DFT results

When Gd(CN₂)Cl [P2₁/m, No. 11] is calculated with r2SCAN, the conventional cell volume (Z = 2) is 146.0 Å³.
When sulfurous anhydride [Aea2, No. 41] is calculated with vdW-DF3-opt2, the conventional cell volume is 206.2 Å³, the number of atoms in the cell is 12 and the volume per atom is 17.18 Å³.
We ran r2SCAN on Sn₅C [Pc, No. 7] and found that its cell volume (48 atoms) is 1493 Å³ and its volume per atom is 31.10 Å³.
When NaLiLu₂(NO₃)₈ [P1, No. 1] is calculated with HSE06, the unit-cell volume is 634.3 Å³ and the number of formula units Z is 1.
When Ge₂HfN₄ [P2₁/m, No. 11] is calculated with PET-MAD-S 1.6 (machine-learned potential), the volume of the unit cell (14 atoms) is 190.8 Å³.
When KGaSiSeS₃ [P1, No. 1] is calculated with HSEsol, the conventional cell volume (7 atoms) is 185.1 Å³.
We ran r2SCAN on NbZnNO [P4/nmm, No. 129] and found that its unit-cell volume is 87.76 Å³, its number of atoms in the cell is 8 and its volume per atom is 10.97 Å³.
We ran rev-vdW-DF2 on yttrium tetraboride [P4/mbm, No. 127] and found that its volume of the conventional unit cell (Z = 4) is 201.4 Å³ and its volume per atom is 10.07 Å³.
We ran PBEsol on PbSiGe₂ [P3m1, No. 156] and found that its volume of the conventional unit cell (Z = 2) is 208.0 Å³.
When rhombohedral cesium tribromogermanate [R3m, No. 160] is calculated with r²SCAN+rVV10, the cell volume (hexagonal axes, 15 atoms) is 522.8 Å³ and the volume per atom is 34.85 Å³.
We ran vdW-DF-cx on orthorhombic perovskite neodymium scandium oxide and found that its unit cell volume is 256.4 Å³, its number of atoms in the cell is 20 and its volume per atom is 12.82 Å³.
We ran MACE-MPA-0 (machine-learned potential) on CdV₂Se₄ [Fd-3m, No. 227] and found that its unit cell volume (56 atoms) is 1322 Å³ and its volume per atom is 23.61 Å³.
When Ta4Nb4CoRu [Cmmm] is calculated with r²SCAN+rVV10, the cell volume V (20 atoms) is 333.3 Å³.
We ran r2SCAN on CaGe₃S₄ [Cmcm, No. 63] and found that its unit cell volume is 708.8 Å³, its number of atoms in the cell is 32 and its volume per atom is 22.15 Å³.
When lanthanum aluminum germanide [I4₁md, No. 109] is calculated with LDA, the unit cell volume (Z = 4) is 267.7 Å³.
When TbRu₂B₂ [I4/mmm, No. 139] is calculated with r2SCAN, the unit cell volume (10 atoms) is 147.8 Å³.
When CaPdGa₂Ge [I4mm, No. 107] is calculated with SOGGA11, the unit cell volume (Z = 2) is 204.6 Å³.
We ran PBEsol on Hf₄S₇Se [R3m, No. 160] and found that its unit cell volume (hexagonal axes) is 810.9 Å³ and its number of formula units Z is 3.
We ran PBEsol on In₃AlP₃As [P3m1, No. 156] and found that its conventional cell volume is 197.9 Å³, its number of formula units Z is 1 and its volume per atom is 24.74 Å³.
When Na6CaTi7Te14 [P-3] is calculated with r2SCAN, the cell volume (28 atoms) is 758.5 Å³ and the volume per atom is 27.09 Å³.
We ran PBE+D3(BJ) on ReMoSe₄ [P-6m2, No. 187] and found that its cell volume V is 116.5 Å³ and its number of atoms in the cell is 6.
We ran HSE06 on monoclinic lead(II) selenate and found that its volume of the unit cell (Z = 4) is 370.1 Å³ and its volume per atom is 15.42 Å³.
We ran r²SCAN+U+rVV10 on KMnO2 [Pnma] and found that its volume of the unit cell is 211.7 Å³ and its number of atoms in the cell is 16.
We ran r2SCAN on ScRuGe [P-62m, No. 189] and found that its cell volume is 145.0 Å³ and its number of formula units Z is 3.